At the HSE06 + spin-orbit coupling level, the magnesium bismuth nitride Mg<sub>3</sub>BiN (Pm-3m, no. 221) shows a undoped conductivity over relaxation time (600 K) of 0.0023 ×10¹⁸ per Ω m s and a undoped conductivity over relaxation time (900 K) of 0.055 ×10¹⁸ per Ω m s.